Calculated properties

compound  space group  functional  remark  total spin moment per formula unit [μB]
TiBiSc2O6  R3  LAK  another spin order may be lower  1.0
orthorhombic CsSmCdTe3  Cmcm  r²SCAN+rVV10  4f moments left out  0.00
tetragonal Hf2ZrSiO8  I-42m  r2SCAN meta-GGA  -  0.00
URh2Ge2  P4/nmm  rev-vdW-DF2  not the ground state  1.95
monoclinic C10H24N2NiO6  C2  HSE06 hybrid DFT  -  2.00
Mn2Pt8P  P4/mmm  r2SCAN meta-GGA  -  9.64
tetragonal PrSF  P4/nmm  GAM  other calculations of this phase find no net moment  2.00
Ni3Ga2Ge  P212121  r2SCAN meta-GGA  -  0.00
triclinic K3Na5Ti4O12  P1  r²SCAN+rVV10  -  0.00
tetragonal CrNbF6  I4/mmm  PBE+U  -  0.00
hexagonal RbFeCl3  P6_3/mmc  PBEsol+U  another spin order may be lower  4.00
tetragonal Ba3Ti2O7  I4/mmm  HSE06 hybrid DFT  -  0.00
tetragonal K3VO4  I-42m  r2SCAN meta-GGA  -  0.00
rhombohedral W2Si3As3SeS3  R3  r²SCAN+D4  -  0.00
rhombohedral K2Sn(OH)6  R32  r²SCAN+rVV10  -  0.00
orthorhombic VMn3  Immm  OFR2  -  1.8
hexagonal SrAuP  P6_3/mmc  r2SCAN meta-GGA  -  0.00
monoclinic Li3Ni3TiO8  C2/c  PBE+U  another spin order may be lower  3.0
monoclinic CoRuAs4  C2/m  r2SCAN meta-GGA  -  0.00
trigonal Ni4O7  P3m1  r2SCAN meta-GGA  -  0.00
cubic PdCu7  Fm-3m  r2SCAN meta-GGA  -  0.00
trigonal AgIr3Ni2  P3m1  DFT (PBE)  another spin order may be lower  1.60
tetragonal Co2Ag3Al3  P4/mmm  HSEsol  another spin order may be lower  2.74
orthorhombic Mn2FeGe3  Cmmm  r2SCAN meta-GGA  -  6.20
Ba3Lu2WO9  P-3m1  r2SCAN meta-GGA  -  0.00
monoclinic Ag2GeS3  Cc  HSEsol  -  0.00
monoclinic Zn2P2S6  C2/m  r²SCAN+rVV10  -  0.00
La2N2S  C2/c  r2SCAN meta-GGA  -  0.00
tetragonal LiSrIrIn4  P4/mmm  r2SCAN meta-GGA  -  0.00
orthorhombic Rb2MnCl5  Cmcm  r²SCAN+U  the magnetic order is undecided  4.0
orthorhombic ZrZnGe  Pnma  r2SCAN meta-GGA  -  0.00
monoclinic Ca2AlSbO6  P2_1/c  r2SCAN meta-GGA  -  0.00